cubic UMnF6 (space group Fm-3m, cubic) | r2SCAN+U | ΔH_f: -3.59 eV/atom
beta2-ThNa2F6 | HSE06 | ΔH_f: -3.70 eV/atom
orthorhombic PbRb2O3 (space group Cmc21, orthorhombic) | HSE06 | ΔH_f: -1.15 eV/atom
vacancy-ordered double perovskite rubidium hexachloroplatinate (space group Fm-3m, cubic) | HSEsol | ΔH_f: -1.40 eV/atom; vs lab value: formation enthalpy = -1245.6 kJ/mol (298 K)
ZrGeO4 (space group P2/c) | r²SCAN | ΔH_f: -2.74 eV/atom
hexagonal SiSn (space group P-6m2, hexagonal) | r²SCAN | ΔH_f: 0.13 eV/atom
tetragonal Ba2K2OTe2 (space group I4/mmm, tetragonal) | r2SCAN+rVV10 | ΔH_f: -1.90 eV/atom
cubic BeTi (space group Pm-3m, cubic) | r²SCAN | ΔH_f: -0.16 eV/atom
rhombohedral MgSiS3 (space group R-3, rhombohedral) | PBEsol | ΔH_f: -0.90 eV/atom
Cs2HfF6 (space group P-3m1) | r2SCAN+rVV10 | ΔH_f: -3.76 eV/atom
SrZnOSe (space group P63mc) | r2SCAN+rVV10 | ΔH_f: -2.02 eV/atom
orthorhombic Fe2CuS6 (space group Pnnm, orthorhombic) | PBE | ΔH_f: -0.34 eV/atom